Computed values

- SbO(PO₄) in C2/c: r2SCAN+rVV10 net moment per formula unit 0.00 μB